BC2O in P222_1 by GGA-PBE -> unit cell volume (8 atoms) 58.17 Å³
NaLaS2 in R3m by vdW-DF2 -> unit cell volume (hexagonal axes) 334.3 Å³, number of formula units Z 3
Pb3PtSe2Te2 in Pm by r²SCAN -> unit cell volume (8 atoms) 245.9 Å³, volume per atom 30.74 Å³
Ca4SbNSe in Cmcm by r2SCAN+rVV10 -> volume of the conventional unit cell (Z = 4) 684.3 Å³